{"compound": "Pd2InAl3", "space_group": "Fmm2", "method": "PBEsol", "volume of the conventional unit cell (24 atoms) [Å³]": 406.0}
{"compound": "monoclinic PbSnMgSe3", "space_group": "P2_1/m, No. 11", "method": "r2SCAN", "volume of the conventional unit cell (Z = 2) [Å³]": 362.5}
{"compound": "monoclinic ZrSn2O6", "space_group": "C2/m, No. 12", "method": "r2SCAN", "volume of the conventional unit cell [Å³]": 236.2, "number of formula units Z": 2}
{"compound": "monoclinic Ba4Bi2As", "space_group": "C2/m, No. 12", "method": "r2SCAN+rVV10", "volume of the conventional unit cell (Z = 2) [Å³]": 569.1, "volume per atom [Å³]": 40.65}
{"compound": "orthorhombic Na5Hg3", "space_group": "Pbam, No. 55", "method": "PBE", "volume of the conventional unit cell (16 atoms) [Å³]": 449.1}
{"compound": "cubic CaMgGe", "space_group": "F-43m, No. 216", "method": "r2SCAN", "volume of the conventional unit cell (12 atoms) [Å³]": 308.8}
{"compound": "orthorhombic TaRh5", "space_group": "Cmmm, No. 65", "method": "r2SCAN", "volume of the conventional unit cell [Å³]": 171.0, "number of formula units Z": 2}
{"compound": "rhombohedral In2Mo15Se19", "space_group": "R-3c, No. 167", "method": "r2SCAN", "volume of the conventional unit cell (hexagonal axes) [Å³]": 4866, "number of atoms in the cell": 216}